compound & space group & theory & result \\
\hline
LaMnGa3 & I-4m2 & DFT-r2SCAN & nearest-neighbour spacing d(Ga–Ga) 2.53 Å; Mn–Ga nearest-neighbor distance 2.60 Å; La–Ga nearest-neighbor distance 3.27 Å \\
CoSBr & Pmmn & r2SCAN+rVV10 & Co–S nearest-neighbor distance 2.23 Å; Co–Br nearest-neighbor distance 2.40 Å \\
CaNb3S6 & P6322 & DFT-r2SCAN & Nb–S nearest-neighbor distance 2.48 Å; Ca–S nearest-neighbor distance 2.81 Å \\
KLiSrCl4 & P21/m & r2SCAN+rVV10 & Li–Cl nearest-neighbor distance 2.26 Å; Sr–Cl nearest-neighbor distance 2.89 Å; K–Cl nearest-neighbor distance 3.07 Å \\
Y4Ni3In16 & P4/mmm & DFT-r2SCAN & Ni–In nearest-neighbor distance 2.53 Å; nearest-neighbour spacing d(In–In) 2.88 Å; Y–In nearest-neighbor distance 3.23 Å \\
Sc3Pd2Ga9 & Immm & DFT-r2SCAN & nearest-neighbour spacing d(Ga–Ga) 2.44 Å; Pd–Ga nearest-neighbor distance 2.57 Å; Sc–Ga nearest-neighbor distance 2.96 Å \\
RbK3Au2Bi2 & Pm & r2SCAN+rVV10 & Au–Bi nearest-neighbor distance 2.74 Å; K–Au nearest-neighbor distance 3.50 Å; Rb–Au nearest-neighbor distance 3.60 Å \\
KCe2CuSe4 & Cmcm & r2SCAN+rVV10 & Cu–Se nearest-neighbor distance 2.45 Å; Ce–Se nearest-neighbor distance 2.90 Å; K–Se nearest-neighbor distance 3.29 Å \\